With r2SCAN, we obtain for Bi3(TeO6)(BO3) (P63) (remark: signs depend on the cell's orientation) an ionic contribution to the Pockels coefficient r33 of 4.74 pm/V, an ionic contribution to the Pockels coefficient r13 of 3.13 pm/V, an ionic contribution to the Pockels coefficient r51 of 1.82 pm/V and an ionic contribution to the Pockels coefficient r41 of -0.84 pm/V.
With r²SCAN and r²SCAN+rVV10, we obtain for Ge3Te2Se (P3m1) (remark: signs depend on the cell's orientation) an ionic contribution to the Pockels coefficient r51 of 24.6 pm/V, an ionic contribution to the Pockels coefficient r22 of -9.40 pm/V, an ionic contribution to the Pockels coefficient r13 of 2.78 pm/V and an ionic contribution to the Pockels coefficient r33 of 5.92 pm/V.
Calculations on Mg2SiSe4 (I-42m) with r²SCAN and r²SCAN+rVV10 (remark: signs depend on the cell's orientation) yield an ionic contribution to the Pockels coefficient r41 of -0.05 pm/V and an ionic contribution to the Pockels coefficient r63 of 0.25 pm/V.
With r2SCAN, we obtain for Cu2CdGeS4 (I-42m) (remark: signs depend on the cell's orientation) an ionic contribution to the Pockels coefficient r41 of 1.15 pm/V and an ionic contribution to the Pockels coefficient r63 of 0.17 pm/V.
Calculations on YCuSeS (P3m1) with r2SCAN (remark: signs depend on the cell's orientation) yield an ionic contribution to the Pockels coefficient r33 of -0.10 pm/V, an ionic contribution to the Pockels coefficient r22 of -1.21 pm/V, an ionic contribution to the Pockels coefficient r51 of 0.68 pm/V and an ionic contribution to the Pockels coefficient r13 of 1.07 pm/V.
Calculations on BaAl2O4 (Ama2) with r2SCAN (remark: signs depend on the cell's orientation) yield an ionic contribution to the Pockels coefficient r33 of 0.24 pm/V, an ionic contribution to the Pockels coefficient r51 of -0.54 pm/V, an ionic contribution to the Pockels coefficient r23 of -0.07 pm/V, an ionic contribution to the Pockels coefficient r13 of -0.31 pm/V and an ionic contribution to the Pockels coefficient r42 of 0.20 pm/V.
Calculations on Cu4Ga3AlSe8 (P1) with r2SCAN (remark: signs depend on the cell's orientation) yield an ionic contribution to the Pockels coefficient r21 of 0.49 pm/V, an ionic contribution to the Pockels coefficient r31 of -0.47 pm/V, an ionic contribution to the Pockels coefficient r62 of 0.41 pm/V, an ionic contribution to the Pockels coefficient r53 of -0.40 pm/V, an ionic contribution to the Pockels coefficient r63 of 0.39 pm/V and an ionic contribution to the Pockels coefficient r41 of 0.35 pm/V.
With r2SCAN, we obtain for CaAl2As2O7 (R32) (remark: signs depend on the cell's orientation) an ionic contribution to the Pockels coefficient r11 of -0.24 pm/V and an ionic contribution to the Pockels coefficient r41 of -0.13 pm/V.
Calculations on Li4Al3Ge3O12Cl sodalite with r2SCAN (remark: signs depend on the cell's orientation) yield an ionic contribution to the Pockels coefficient r41 of -0.16 pm/V.